r²SCAN predicts that Ba3MoO6 (space group P2_1/c, #14) has a hole effective mass along [010] of 3.6 mₑ, an effective mass of holes at 14° to the ab-plane normal of 4.9 mₑ and an effective hole mass along a direction 14° from the a axis of 7.9 mₑ.
r2SCAN+rVV10 gives C9H15ClN2O3 (space group P21) an effective hole mass parallel to a of 2.7 mₑ and a hole effective mass along [010] of 4.0 mₑ.
r2SCAN+U gives Bi2FeAlO6 (space group R3, #146) an effective hole mass parallel to the ab plane of 2.2 mₑ and a hole effective mass along c of 6.1 mₑ.
r²SCAN predicts that CaGa2S4 (space group Cccm) has a hole effective mass along [010] of 0.51 mₑ, an effective hole mass parallel to a of 1.3 mₑ and a hole effective mass along c of 1.3 mₑ.